formula	space group	case	lab value	method	static dielectric constant ε_0
ScC2O3	P-1, no. 2	-	-	r²SCAN+rVV10	8.7
HfPdTe2	P3m1, no. 156	-	-	r²SCAN+rVV10	13.6
sodium hydride	Fm-3m, no. 225	-	-	r²SCAN	8.6
CdSr3F8	Pm-3m, no. 221	-	-	PBE	8.6
orthorhombic tin monosulfide	Pnma, no. 62	-	static permittivity 32 (orthorhombic, distorted NaCl)	r²SCAN+rVV10	28.6
2H-molybdenum diselenide	-	-	static permittivity 17.8 (2H, in the basal plane, infrared reflectivity)	r²SCAN+rVV10	13.2
gallium phosphate	P21/c, no. 14	-	GaPO4 (low-temperature form, point group 32, P3121): static permittivity 6.1 (single crystal, along a, 298 K, unclamped, at 1 kHz)	r²SCAN	6.7
InGa2P3	I-4m2	-3.6% uniaxial strain along [100]	-	r²SCAN+D3(BJ)	11.7
Mg2CaSb2	P-3m1, no. 164	-	-	r²SCAN	15.0
thorium diselenide	P21/m, no. 11	-	-	r²SCAN	15.4
scandium aluminate	R3c, no. 161	-	-	PBE	16.1
OsTeS	Pmn21, no. 31	-	-	r²SCAN	21.0
Al2PAs	P-4m2, no. 115	-1.2% biaxial strain in the (001) plane	-	PBE	10.9
LaBN2	P-6, no. 174	-	-	r²SCAN	20.4
Li2HOI	Pnma, no. 62	+5.4% shear strain between [100] and [010]	-	PBE	5.0
rutile titanium dioxide	-	-2.4% uniaxial strain along [001]	unstrained TiO2 (rutile, P42/mnm): static permittivity 96	r²SCAN	239.1
CsBe4B3O9	Pnma, no. 62	-	-	r²SCAN	5.5
Sn2ZnMgO6	R3, no. 146	at 6 GPa	-	PBEsol	11.6
GeSiO4	Cmmm, no. 65	-1% biaxial strain in the (100) plane	-	PBEsol	11.7
Te2SeO7	Pmn21	-	-	r²SCAN+D4	14.2
rhombohedral indium oxide	-	+4.5% shear strain between [1-100] and [0001]	-	r²SCAN	12.3
PdNa2F6	P321, no. 150	-	-	r²SCAN	4.9
YSeH	P-6m2, no. 187	+1.5% biaxial strain in the (0001) plane, other dimensions held	-	PBE	15.3
wurtzite aluminum nitride	P63mc, no. 186	-1.5% biaxial strain in the (0001) plane	unstrained AlN (P63mc): static permittivity 8.9 (at 1 GHz)	PBE	8.5